With r²SCAN, we obtain for Pd5AuZn4 [P4/mmm] a unscreened plasma energy of free electrons of 6.68 eV, a least unscreened plasma energy over polarisations of 6.24 eV, a plasmonic quality −ε1/ε2 at 633 nm of 0.65, a sunlight absorbed by an opaque piece of 32 %, a daylight through a 10 nm film of 35 % and a width of hyperbolic range of 0.00 eV.

Calculations on Zr2Ir4Zn3 [C2/m] with r²SCAN yield a unscreened plasma energy of free electrons of 3.39 eV, a least unscreened plasma energy over polarisations of 3.05 eV, a lowest plasmon of 15.29 eV, a sunlight absorbed by an opaque piece of 43 %, a daylight through a 10 nm film of 21 % and a width of hyperbolic range of 0.00 eV.

Calculations on Mo2Cr3C2 [C2/m] with r²SCAN yield a unscreened plasma energy of free electrons of 3.59 eV, a least unscreened plasma energy over polarisations of 2.96 eV, a lowest plasmon of 12.05 eV, a sunlight absorbed by an opaque piece of 37 %, a daylight through a 10 nm film of 14 % and a width of hyperbolic range of 0.00 eV.

With r²SCAN, we obtain for Ta2AuZn [P4mm] a unscreened plasma energy of free electrons of 5.67 eV, a least unscreened plasma energy over polarisations of 5.01 eV, a lowest plasmon of 17.17 eV, a plasmonic quality −ε1/ε2 at 633 nm of 0.21, a sunlight absorbed by an opaque piece of 37 % and a daylight through a 10 nm film of 22 %.

With r²SCAN, we obtain for La2Rh3AuSb4 [P-4m2] a unscreened plasma energy of free electrons of 3.84 eV, a least unscreened plasma energy over polarisations of 2.54 eV, a lowest plasmon of 14.82 eV, a sunlight absorbed by an opaque piece of 48 %, a daylight through a 10 nm film of 32 % and a width of hyperbolic range of 0.00 eV.

Calculations on CaZnGe [P63/mmc] with r²SCAN yield a unscreened plasma energy of free electrons of 2.61 eV, a least unscreened plasma energy over polarisations of 2.12 eV, a lowest plasmon of 13.34 eV, a sunlight absorbed by an opaque piece of 56 %, a daylight through a 10 nm film of 18 % and a width of hyperbolic range of 0.00 eV.

Calculations on Cs2CoBr4Cl2 [Immm] with r2SCAN+U+rVV10 yield a unscreened plasma energy of free electrons of 1.70 eV, a lowest plasmon of 1.48 eV, a width of clear window above plasmon of 1.02 eV, a sunlight absorbed by an opaque piece of 77 %, a daylight through a 10 nm film of 94 % and a mean interband ε2 from 800 to 2500 nm of 4.5.

Calculations on Zr2ZnAl3 [R-3m] with r²SCAN yield a unscreened plasma energy of free electrons of 2.82 eV, a least unscreened plasma energy over polarisations of 2.71 eV, a lowest plasmon of 16.28 eV, a sunlight absorbed by an opaque piece of 45 %, a daylight through a 10 nm film of 19 % and a width of hyperbolic range of 0.00 eV.

Calculations on YbMgTl2 [Fm-3m] with r²SCAN yield a unscreened plasma energy of free electrons of 4.46 eV, a lowest plasmon of 10.95 eV, a plasmonic quality −ε1/ε2 at 633 nm of 1.8, a sunlight absorbed by an opaque piece of 22 %, a daylight through a 10 nm film of 35 % and a mean interband ε2 from 800 to 2500 nm of 76.

Calculations on Ru2CrAl [P4/mmm] with r²SCAN yield a unscreened plasma energy of free electrons of 3.66 eV, a least unscreened plasma energy over polarisations of 1.24 eV, a lowest plasmon of 20.24 eV, a sunlight absorbed by an opaque piece of 40 %, a daylight through a 10 nm film of 12 % and a width of hyperbolic range of 0.00 eV.

Calculations on CaSi [Cmcm] with r²SCAN yield a unscreened plasma energy of free electrons of 2.57 eV, a least unscreened plasma energy over polarisations of 1.48 eV, a lowest plasmon of 13.86 eV, a sunlight absorbed by an opaque piece of 61 %, a daylight through a 10 nm film of 34 % and a width of hyperbolic range of 0.00 eV.

With r²SCAN, we obtain for BaAuZn [P-6m2] a unscreened plasma energy of free electrons of 4.79 eV, a least unscreened plasma energy over polarisations of 4.00 eV, a lowest plasmon of 3.88 eV, a width of clear window above plasmon of 0.00 eV, a plasmonic quality −ε1/ε2 at 633 nm of 0.41 and a sunlight absorbed by an opaque piece of 35 %.

With r²SCAN, we obtain for ordered AuIn0.5Ga0.5 [P21/m] a unscreened plasma energy of free electrons of 6.95 eV, a least unscreened plasma energy over polarisations of 6.17 eV, a lowest plasmon of 10.68 eV, a plasmonic quality −ε1/ε2 at 633 nm of 1.1, a sunlight absorbed by an opaque piece of 20 % and a daylight through a 10 nm film of 16 %.

Calculations on RhCuGa2 [Cmme] with r²SCAN yield a unscreened plasma energy of free electrons of 2.28 eV, a least unscreened plasma energy over polarisations of 2.11 eV, a lowest plasmon of 16.27 eV, an interband onset of 0.34 eV, a sunlight absorbed by an opaque piece of 45 % and a daylight through a 10 nm film of 18 %.

Calculations on Ba4N12Te [R-3] with r²SCAN yield a unscreened plasma energy of free electrons of 1.19 eV, a least unscreened plasma energy over polarisations of 1.06 eV, a lowest plasmon of 1.31 eV, a width of clear window above plasmon of 0.00 eV, a sunlight absorbed by an opaque piece of 68 % and a daylight through a 10 nm film of 68 %.

Calculations on ScCo3GeC [P6/mmm] with r²SCAN yield a unscreened plasma energy of free electrons of 2.75 eV, a least unscreened plasma energy over polarisations of 2.11 eV, a lowest plasmon of 18.98 eV, a sunlight absorbed by an opaque piece of 46 %, a daylight through a 10 nm film of 25 % and a width of hyperbolic range of 0.00 eV.

With r²SCAN, we obtain for ordered SrPd2Sn0.5Ge1.5 [P-4m2] a unscreened plasma energy of free electrons of 4.85 eV, a least unscreened plasma energy over polarisations of 2.81 eV, a lowest plasmon of 12.63 eV, a plasmonic quality −ε1/ε2 at 633 nm of 1.1, a sunlight absorbed by an opaque piece of 32 % and a daylight through a 10 nm film of 43 %.

Calculations on Co2GaGe [P4/mmm] with r²SCAN yield a unscreened plasma energy of free electrons of 5.75 eV, a lowest plasmon of 20.16 eV, a sunlight absorbed by an opaque piece of 46 %, a daylight through a 10 nm film of 25 %, a width of hyperbolic range of 0.00 eV and a mean interband ε2 from 800 to 2500 nm of 13.

Calculations on Ca3Pd4Zn2 [C2/m] with r²SCAN yield a unscreened plasma energy of free electrons of 4.72 eV, a least unscreened plasma energy over polarisations of 3.84 eV, a lowest plasmon of 7.33 eV, a plasmonic quality −ε1/ε2 at 633 nm of 0.50, a sunlight absorbed by an opaque piece of 37 % and a daylight through a 10 nm film of 42 %.

Calculations on Y8NiSn2 [C2/m] with r²SCAN yield a unscreened plasma energy of free electrons of 1.67 eV, a least unscreened plasma energy over polarisations of 1.44 eV, a lowest plasmon of 12.90 eV, a plasmonic quality −ε1/ε2 at 633 nm of 0.01, a sunlight absorbed by an opaque piece of 47 % and a daylight through a 10 nm film of 32 %.

With r²SCAN, we obtain for Sc2Ta3C4 [C2/m] a unscreened plasma energy of free electrons of 3.64 eV, a least unscreened plasma energy over polarisations of 2.92 eV, a lowest plasmon of 21.30 eV, a sunlight absorbed by an opaque piece of 49 %, a daylight through a 10 nm film of 34 % and a width of hyperbolic range of 0.00 eV.

With r²SCAN, we obtain for LuNiSi2 [Cmcm] a unscreened plasma energy of free electrons of 4.94 eV, a least unscreened plasma energy over polarisations of 4.02 eV, a lowest plasmon of 17.93 eV, a sunlight absorbed by an opaque piece of 45 %, a daylight through a 10 nm film of 26 % and a width of hyperbolic range of 0.00 eV.

Calculations on Co2GeAs [P21/c] with r²SCAN yield a unscreened plasma energy of free electrons of 2.97 eV, a least unscreened plasma energy over polarisations of 2.23 eV, a lowest plasmon of 20.69 eV, a sunlight absorbed by an opaque piece of 49 %, a daylight through a 10 nm film of 27 % and a width of hyperbolic range of 0.05 eV.

With r²SCAN, we obtain for YMg7Ni5 [Imm2] a unscreened plasma energy of free electrons of 3.60 eV, a least unscreened plasma energy over polarisations of 2.80 eV, a lowest plasmon of 12.10 eV, a plasmonic quality −ε1/ε2 at 633 nm of 0.44, a sunlight absorbed by an opaque piece of 35 % and a daylight through a 10 nm film of 30 %.

With r²SCAN, we obtain for Hf5P6 [C2/m] a unscreened plasma energy of free electrons of 4.55 eV, a least unscreened plasma energy over polarisations of 4.27 eV, a lowest plasmon of 19.34 eV, a sunlight absorbed by an opaque piece of 53 %, a daylight through a 10 nm film of 40 % and a width of hyperbolic range of 0.00 eV.

Calculations on HfZrMoPt [F-43m] with r²SCAN yield a unscreened plasma energy of free electrons of 3.56 eV, a lowest plasmon of 13.96 eV, a plasmonic quality −ε1/ε2 at 633 nm of 0.07, a sunlight absorbed by an opaque piece of 40 %, a daylight through a 10 nm film of 21 % and a mean interband ε2 from 800 to 2500 nm of 50.

Calculations on Hf6CO [P-31c] with r²SCAN yield a unscreened plasma energy of free electrons of 1.79 eV, a least unscreened plasma energy over polarisations of 1.56 eV, a lowest plasmon of 16.99 eV, a sunlight absorbed by an opaque piece of 48 %, a daylight through a 10 nm film of 25 % and a width of hyperbolic range of 0.00 eV.

With r²SCAN, we obtain for MgCuAgAu [F-43m] a unscreened plasma energy of free electrons of 8.58 eV, a plasmonic quality −ε1/ε2 at 633 nm of 7.2, a sunlight absorbed by an opaque piece of 15 %, a daylight through a 10 nm film of 57 % and a mean interband ε2 from 800 to 2500 nm of 25.

With r²SCAN, we obtain for Sc2CoAl4Ge2 [I4/mmm] a unscreened plasma energy of free electrons of 3.08 eV, a least unscreened plasma energy over polarisations of 1.88 eV, a lowest plasmon of 16.43 eV, a sunlight absorbed by an opaque piece of 51 %, a daylight through a 10 nm film of 27 % and a width of hyperbolic range of 0.14 eV.

Calculations on Sr3Rh4Ge4 [I-43m] with r²SCAN yield a unscreened plasma energy of free electrons of 2.31 eV, a lowest plasmon of 13.62 eV, a plasmonic quality −ε1/ε2 at 633 nm of 0.05, a sunlight absorbed by an opaque piece of 47 %, a daylight through a 10 nm film of 36 % and a mean interband ε2 from 800 to 2500 nm of 37.

Calculations on Ba2Ag6ZnSn [R-3m] with r²SCAN yield a unscreened plasma energy of free electrons of 3.14 eV, a least unscreened plasma energy over polarisations of 3.05 eV, a lowest plasmon of 8.09 eV, a plasmonic quality −ε1/ε2 at 633 nm of 0.45, a sunlight absorbed by an opaque piece of 39 % and a daylight through a 10 nm film of 33 %.

With r²SCAN, we obtain for Rh5Al6 [Immm] a unscreened plasma energy of free electrons of 4.40 eV, a least unscreened plasma energy over polarisations of 3.32 eV, a lowest plasmon of 20.00 eV, a plasmonic quality −ε1/ε2 at 633 nm of 0.21, a sunlight absorbed by an opaque piece of 43 % and a daylight through a 10 nm film of 31 %.